{"formula": "Rb2MgNp3O12", "sg": "R-3m", "xc": "r²SCAN", "volume [Å³/atom]": 17.3}